DFT results

TiMnRuGa (F-43m, cubic) | r2SCAN meta-GGA | maximum sphere-projected spin moment: 3.35 Bohr magnetons
Ca2Cu5Al12 (R-3m) | r2SCAN meta-GGA | plasma energy: 4.26 eV | Fermi velocity vF (rms): 6.09 ×10⁵ m/s | product of resistivity and mean free path: 17.9 ×10⁻¹⁶ Ω m² | minimum plasma frequency: 3.51 eV | ħω_p (max): 5.47 eV | resistivity scaling figure of merit ρλ for the best axis: 11.9 ×10⁻¹⁶ Ω m²